Computed values

DFT (r2SCAN) predicts that Ni₃In₂Sn in P6/mmm has a calculated E_gap of 0.00 eV.

hybrid DFT (HSE06) predicts that a configurationally random alloy of Ba₀.₃₅Sr₀.₆₅MoO₄ in I4₁/a has a calculated E_gap of 5.35 eV.

DFT (r2SCAN) predicts that Gd2AsO2 in P-1 has a calculated E_gap of 0.07 eV.

r2SCAN+U predicts that CsFeMoF6 in Imma has a calculated E_gap of 2.97 eV.